CmSeBr [#14]
functional: r2SCAN+rVV10
field gradient Vzz (Se): -2.46 ×10²¹ V/m²
field gradient's asymmetry (Se): 0.84
field gradient Vzz (Br): -11.5 ×10²¹ V/m²
field gradient's asymmetry (Br): 0.77
quadrupole coupling size (Br): 85.8 MHz
highest NQR line (Br): 47.0 MHz

Y$_8$NSe$_3$S$_3$ [#166]
functional: r2SCAN
field gradient Vzz (S): 0.97 ×10²¹ V/m²
field gradient's asymmetry (S): 0.41
quadrupole coupling size (S): 1.63 MHz
highest NQR line (S): 0.838 MHz

Ga2TeSeS [Cc]
functional: r2SCAN+rVV10
field gradient Vzz (Te): -23.5 ×10²¹ V/m²
field gradient's asymmetry (Te): 0.49
field gradient Vzz (Se): -32.9 ×10²¹ V/m²
field gradient's asymmetry (Se): 0.48
field gradient Vzz (S): -11.1 ×10²¹ V/m²
field gradient's asymmetry (S): 0.15

Sr$_8$Rh$_2$N [#12]
functional: r2SCAN+rVV10
field gradient Vzz (N): 0.92 ×10²¹ V/m²
field gradient's asymmetry (N): 0.99
quadrupole coupling size (N): 0.455 MHz
highest NQR line (N): 0.455 MHz

Mg$_2$ZnAsN [#123]
functional: r2SCAN
field gradient Vzz (Mg): -3.82 ×10²¹ V/m²
field gradient's asymmetry (Mg): 0.04
quadrupole coupling size (Mg): 18.4 MHz
highest NQR line (Mg): 5.51 MHz
field gradient Vzz (Zn): -12.4 ×10²¹ V/m²
field gradient's asymmetry (Zn): 0.00

Pt$_4$Cu$_3$Ga [#139]
functional: r2SCAN
field gradient Vzz (Ga): -2.31 ×10²¹ V/m²
field gradient's asymmetry (Ga): 0.00
quadrupole coupling size (Ga): 9.57 MHz
highest NQR line (Ga): 4.78 MHz

FeTi$_3$Sn$_2$(PO$_4$)$_6$ [#1]
functional: r2SCAN+U
field gradient Vzz (Fe): 17.8 ×10²¹ V/m²
field gradient's asymmetry (Fe): 0.69

BaCa$_2$LaIn$_4$ [#166]
functional: r2SCAN
field gradient Vzz (Ba): 0.86 ×10²¹ V/m²
field gradient's asymmetry (Ba): 0.00
quadrupole coupling size (Ba): 4.91 MHz
highest NQR line (Ba): 2.45 MHz
field gradient Vzz (Ca): 0.75 ×10²¹ V/m²
field gradient's asymmetry (Ca): 0.00

Ta$_{14}$NbIr [#65]
functional: r2SCAN
field gradient Vzz (Nb): 7.92 ×10²¹ V/m²
field gradient's asymmetry (Nb): 0.42
quadrupole coupling size (Nb): 61.3 MHz
highest NQR line (Nb): 10.1 MHz

C$_{11}$H$_{13}$NO [#4]
functional: r2SCAN+rVV10
field gradient Vzz (O): 17.5 ×10²¹ V/m²
field gradient's asymmetry (O): 0.78
quadrupole coupling size (O): 10.8 MHz
highest NQR line (O): 2.98 MHz
field gradient Vzz (N): -6.80 ×10²¹ V/m²
field gradient's asymmetry (N): 0.12

LaInWO$_6$ [#163]
functional: r2SCAN
field gradient Vzz (La): -0.49 ×10²¹ V/m²
field gradient's asymmetry (La): 0.00
quadrupole coupling size (La): 2.42 MHz
highest NQR line (La): 0.520 MHz
field gradient Vzz (In): 3.98 ×10²¹ V/m²
field gradient's asymmetry (In): 0.00

Zn$_2$FeAl$_3$O$_8$ [#166]
functional: r2SCAN+U
field gradient Vzz (Al): 0.72 ×10²¹ V/m²
field gradient's asymmetry (Al): 0.77
quadrupole coupling size (Al): 2.56 MHz
highest NQR line (Al): 0.705 MHz

Tl$_3$InF$_4$ [#31]
functional: r2SCAN+rVV10
field gradient Vzz (In): -16.7 ×10²¹ V/m²
field gradient's asymmetry (In): 0.06
quadrupole coupling size (In): 311 MHz
highest NQR line (In): 51.9 MHz

Pd$_8$Cu$_2$Ge [#12]
functional: r2SCAN
field gradient Vzz (Cu): -0.91 ×10²¹ V/m²
field gradient's asymmetry (Cu): 0.42
quadrupole coupling size (Cu): 4.84 MHz
highest NQR line (Cu): 2.49 MHz
field gradient Vzz (Ge): -4.51 ×10²¹ V/m²
field gradient's asymmetry (Ge): 0.52

Ba2InZrO6 [Fm-3m]
functional: r2SCAN
field gradient Vzz (Ba): 0.00 ×10²¹ V/m²
field gradient Vzz (In): 0.00 ×10²¹ V/m²
field gradient Vzz (Zr): 0.00 ×10²¹ V/m²
field gradient Vzz (O): 2.33 ×10²¹ V/m²
field gradient's asymmetry (O): 0.00
quadrupole coupling size (O): 1.44 MHz

Au$_3$Sb$_2$ [#15]
functional: r2SCAN
field gradient Vzz (Sb): 9.42 ×10²¹ V/m²
field gradient's asymmetry (Sb): 1
quadrupole coupling size (Sb): 124 MHz
highest NQR line (Sb): 32.7 MHz

TaVMo6 [Cmmm]
functional: r2SCAN
field gradient Vzz (Ta): 1.16 ×10²¹ V/m²
field gradient's asymmetry (Ta): 0.20
quadrupole coupling size (Ta): 89.0 MHz
highest NQR line (Ta): 19.0 MHz
field gradient Vzz (V): -0.58 ×10²¹ V/m²
field gradient's asymmetry (V): 0.46

Sr$_3$Cr$_2$HfO$_9$ [#5]
functional: r2SCAN+U
field gradient Vzz (Cr): -6.79 ×10²¹ V/m²
field gradient's asymmetry (Cr): 0.22
quadrupole coupling size (Cr): 24.6 MHz
highest NQR line (Cr): 12.4 MHz
field gradient Vzz (Hf): 3.95 ×10²¹ V/m²
field gradient's asymmetry (Hf): 0.97

CuFe2I6Br2 [P-1]
functional: r2SCAN+U+rVV10
field gradient Vzz (Br): 21.7 ×10²¹ V/m²
field gradient's asymmetry (Br): 0.02
quadrupole coupling size (Br): 162 MHz
highest NQR line (Br): 80.9 MHz

RbAgO [I4/mmm]
functional: r2SCAN
field gradient Vzz (O): -8.60 ×10²¹ V/m²
field gradient's asymmetry (O): 0.06
quadrupole coupling size (O): 5.32 MHz
highest NQR line (O): 1.60 MHz

YCu$_4$P$_3$ [#123]
functional: r2SCAN
field gradient Vzz (Y): -0.29 ×10²¹ V/m²
field gradient's asymmetry (Y): 0.00
field gradient Vzz (Cu): 1.72 ×10²¹ V/m²
field gradient's asymmetry (Cu): 0.63
quadrupole coupling size (Cu): 9.13 MHz
highest NQR line (Cu): 4.86 MHz

Ba$_2$RhPd$_3$Ge$_4$ [#115]
functional: r2SCAN
field gradient Vzz (Ba): -1.93 ×10²¹ V/m²
field gradient's asymmetry (Ba): 0.04
quadrupole coupling size (Ba): 11.0 MHz
highest NQR line (Ba): 5.51 MHz

HfSe2S [P21/m]
functional: r2SCAN+rVV10
field gradient Vzz (Hf): 6.53 ×10²¹ V/m²
field gradient's asymmetry (Hf): 0.53
quadrupole coupling size (Hf): 532 MHz
highest NQR line (Hf): 111 MHz
field gradient Vzz (S): -1.79 ×10²¹ V/m²
field gradient's asymmetry (S): 0.93

TlAgB$_2$Br$_8$ [#148]
functional: r2SCAN+rVV10
field gradient Vzz (Tl): -1.26 ×10²¹ V/m²
field gradient's asymmetry (Tl): 0.00
field gradient Vzz (Ag): -1.42 ×10²¹ V/m²
field gradient's asymmetry (Ag): 0.00
field gradient Vzz (B): -0.156 ×10²¹ V/m²
field gradient's asymmetry (B): 0.00

ZrTa$_3$Nb$_4$ [#123]
functional: r2SCAN
field gradient Vzz (Nb): -3.08 ×10²¹ V/m²
field gradient's asymmetry (Nb): 0.77
quadrupole coupling size (Nb): 23.8 MHz
highest NQR line (Nb): 3.78 MHz

Sr6ZnNb2O12 [C2/m]
functional: r2SCAN
field gradient Vzz (Zn): -1.23 ×10²¹ V/m²
field gradient's asymmetry (Zn): 0.21
quadrupole coupling size (Zn): 3.63 MHz
highest NQR line (Zn): 1.08 MHz
field gradient Vzz (Nb): 1.86 ×10²¹ V/m²
field gradient's asymmetry (Nb): 0.25

PbAl2GeO6 [C2/c]
functional: r2SCAN
field gradient Vzz (Pb): -18.9 ×10²¹ V/m²
field gradient's asymmetry (Pb): 0.07
field gradient Vzz (Al): 1.37 ×10²¹ V/m²
field gradient's asymmetry (Al): 0.98
quadrupole coupling size (Al): 4.86 MHz
highest NQR line (Al): 1.29 MHz

CsK2RhCl6 [Pmmn]
functional: r2SCAN+rVV10
field gradient Vzz (Cs): -5.35 ×10²¹ V/m²
field gradient's asymmetry (Cs): 0.96
quadrupole coupling size (Cs): 0.443 MHz
highest NQR line (Cs): 0.086 MHz
field gradient Vzz (K): 1.25 ×10²¹ V/m²
field gradient's asymmetry (K): 0.74

Y$_2$TiTe$_4$ [#12]
functional: r2SCAN+rVV10
field gradient Vzz (Y): -2.27 ×10²¹ V/m²
field gradient's asymmetry (Y): 0.14
field gradient Vzz (Ti): -4.26 ×10²¹ V/m²
field gradient's asymmetry (Ti): 0.11
quadrupole coupling size (Ti): 25.4 MHz
highest NQR line (Ti): 5.44 MHz

Sc$_9$ZrAl$_2$ [#123]
functional: r2SCAN
field gradient Vzz (Zr): 2.35 ×10²¹ V/m²
field gradient's asymmetry (Zr): 0.00
quadrupole coupling size (Zr): 10.0 MHz
highest NQR line (Zr): 3.00 MHz
field gradient Vzz (Al): 0.55 ×10²¹ V/m²
field gradient's asymmetry (Al): 0.00

La$_2$NiPdGe$_2$ [#187]
functional: r2SCAN
field gradient Vzz (La): -7.39 ×10²¹ V/m²
field gradient's asymmetry (La): 0.00
quadrupole coupling size (La): 36.8 MHz
highest NQR line (La): 7.89 MHz
field gradient Vzz (Ni): 3.22 ×10²¹ V/m²
field gradient's asymmetry (Ni): 0.00

erbium pyrogermanate (Er$_2$Ge$_2$O$_7$)
functional: r2SCAN
field gradient Vzz (Ge): -8.33 ×10²¹ V/m²
field gradient's asymmetry (Ge): 0.48
quadrupole coupling size (Ge): 39.5 MHz
highest NQR line (Ge): 6.46 MHz